{"compound": "PbY2Si2Se8", "space_group": "Cc", "method": "at 0 K, r2SCAN+rVV10", "maximum r_ij^S [pm/V]": 3.85, "maximum clamped electro-optic figure of merit n³r [pm/V]": 75.5, "maximum clamped EO figure of merit n³r/ε_r (ε_r in the field direction) [pm/V]": 4.63}
{"compound": "ordered ScZr₀.₂₅Ti₀.₇₅In", "space_group": "C2/m, monoclinic", "method": "GGA-PBEsol", "magnetic moment per atom [μB per atom]": 0.44}